Calculated properties

Mg3HgTe4 (P-43m) by HSE06 + spin-orbit coupling → Seebeck coefficient at zero doping and T = 900 K -612 μV/K
ZnP (Pbca) by HSE06 + spin-orbit coupling → intrinsic Saa(900 K) -89 μV/K, b-axis Seebeck coefficient αb (undoped, T = 900 K) -480 μV/K, thermopower S (undoped, c direction, 900 K) 72 μV/K
NiN2Se2 (C2/m) by HSE06 + spin-orbit coupling → Seebeck coefficient at zero doping and T = 600 K -27 μV/K, Seebeck coefficient at zero doping and T = 900 K -50 μV/K
Ag2BaGeSe2S2 (C2) by HSE06 + spin-orbit coupling → Seebeck coefficient along the most conductive principal axis at 600 K without doping -158 μV/K, Seebeck coefficient along the most conductive principal axis at 900 K without doping -88 μV/K, thermopower S at 600 K (undoped, direction of second-highest electrical conductivity) -3 μV/K, thermopower S at 900 K (undoped, direction of second-highest electrical conductivity) 20 μV/K, intrinsic Seebeck coefficient along the least conductive principal axis at 600 K -374 μV/K, intrinsic Seebeck coefficient along the least conductive principal axis at 900 K -266 μV/K
indium monobismuthide (P4/nmm) by HSE06 + spin-orbit coupling → Seebeck coefficient at zero doping and T = 300 K 35 μV/K, Seebeck coefficient at zero doping and T = 600 K 44 μV/K, Seebeck coefficient at zero doping and T = 900 K 43 μV/K
Cu4CaAs2 (R-3m) by r2SCAN + spin-orbit coupling (remark: The undoped crystal's own electrons and holes change the coefficient by 10 μV/K or more up to 10²¹ per cm³ at 300 K, up to 10²¹ at 600 K and up to 10²¹ at 900 K, and the second set's often at heavier doping and lower temperature too. Those values, of which some even have their sign reversed, hang on the overlap, and on giving electrons and holes the same relaxation time. r2SCAN can close a real gap. HSE06 gives these bands no gap) → intrinsic Saa(300 K) -5 μV/K, intrinsic Saa(600 K) -8 μV/K, intrinsic Saa(900 K) -6 μV/K, thermopower S (undoped, c direction, 300 K) -23 μV/K, thermopower S (undoped, c direction, 600 K) -43 μV/K, thermopower S (undoped, c direction, 900 K) -60 μV/K
SnPbTe2 (R3m) by r2SCAN + spin-orbit coupling (remark: The undoped crystal's own electrons and holes change the coefficient by 10 μV/K or more up to 10¹⁹ per cm³ at 300 K, up to 10²⁰ at 600 K and up to 10²⁰ at 900 K, and the second set's often at heavier doping and lower temperature too. Those values, of which some even have their sign reversed, hang on the gap, and on giving electrons and holes the same relaxation time. r2SCAN usually makes a gap too narrow. HSE06 gives these bands a gap of 0.16 eV) → Seebeck coefficient at zero doping and T = 300 K -22 μV/K, Seebeck coefficient at zero doping and T = 600 K -39 μV/K, Seebeck coefficient at zero doping and T = 900 K -47 μV/K
Rh2TeO6 (P4_2/mnm) by HSE06 + spin-orbit coupling → intrinsic Saa(900 K) -712 μV/K, thermopower S (undoped, c direction, 900 K) -328 μV/K
eta-Ni3Ti (P6_3/mmc) by r2SCAN + spin-orbit coupling (remark: The undoped crystal's own electrons and holes change the coefficient by 10 μV/K or more up to 10²¹ per cm³ at 300 K, up to 10²¹ at 600 K and up to 10²¹ at 900 K, and the second set's often at heavier doping and lower temperature too. Those values, of which some even have their sign reversed, hang on the overlap, and on giving electrons and holes the same relaxation time) → Seebeck coefficient at zero doping and T = 300 K -2 μV/K, Seebeck coefficient at zero doping and T = 600 K 2 μV/K
hexagonal tungstia (P6/mmm) by HSE06 + spin-orbit coupling → Seebeck coefficient at zero doping and T = 900 K -714 μV/K
Mo2WTe2Se4 (P3m1) by HSE06 + spin-orbit coupling → Seebeck coefficient at zero doping and T = 600 K -387 μV/K, Seebeck coefficient at zero doping and T = 900 K -241 μV/K
tungsten(IV) telluride (Pmn2_1) by r2SCAN + spin-orbit coupling (remark: The undoped crystal's own electrons and holes change the coefficient by 10 μV/K or more up to 10²⁰ per cm³ at 300 K, up to 10²¹ at 600 K and up to 10²¹ at 900 K, and the second set's often at heavier doping and lower temperature too. Those values, of which some even have their sign reversed, hang on the overlap, and on giving electrons and holes the same relaxation time. r2SCAN can close a real gap. HSE06 gives these bands no gap) → thermopower S (undoped, c direction, 300 K) -11 μV/K, thermopower S (undoped, c direction, 600 K) -6 μV/K, thermopower S (undoped, c direction, 900 K) -1 μV/K